According to r2SCAN, Co1 Pt2 Ti1 [No. 123] has an average interband ε₂ between 800 and 2500 nm of 34.
According to HSE06, Ba2 Mn1 Np1 S5 [No. 36] has a computed minimum vertical gap between the valence and conduction bands of 2.22 eV.